[r²SCAN+rVV10] MgCdHfO4 in P4122: computed VBM–CBM gap = 3.37 eV
[hybrid DFT (HSE06)] K2Fe2Cl7 in C2/m: computed VBM–CBM gap = 1.28 eV